Computed values

Sr$_3$MgSn$_3$ (space group C2/m) | DFT-r2SCAN | enthalpy of formation -0.71 eV atom⁻¹
YSc$_2$Rh$_3$Ni$_3$In$_3$ (space group Imm2) | DFT-r2SCAN | enthalpy of formation -0.61 eV atom⁻¹
CeNI (space group P4/nmm) | r²SCAN+rVV10 | enthalpy of formation -1.79 eV atom⁻¹
BaSr4Te5 (space group C2/m) | DFT-PBEsol | enthalpy of formation -1.75 eV atom⁻¹
BiInS$_3$ (space group Pnma) | r²SCAN+rVV10 | enthalpy of formation -0.58 eV atom⁻¹
Ti$_5$W$_3$CN$_3$ (space group Imm2) | SevenNet-l3i5 (machine-learned potential) | enthalpy of formation -0.76 eV atom⁻¹
CaAgCl4 (space group I4/mcm) | optB88-vdW | enthalpy of formation -1.70 eV atom⁻¹
K2NaSbO4 (space group I-4) | WC (remark: doubtful: it includes the strain energy of another functional's geometry) | enthalpy of formation -1.57 eV atom⁻¹
C$_{11}$H$_{12}$BrClN$_2$O$_2$ (space group P$\bar{1}$) | r²SCAN+rVV10 | enthalpy of formation -0.24 eV atom⁻¹
AuO (space group C2/m) | r²SCAN+rVV10 | enthalpy of formation -0.08 eV atom⁻¹
gamma-CuTi-type ZrAg | DFT-r2SCAN | enthalpy of formation -0.13 eV atom⁻¹
Ba$_4$(HF$_2$)(PF$_6$)$_3$F$_4$ (space group P$\bar{1}$) | DFT-r2SCAN | enthalpy of formation -3.32 eV atom⁻¹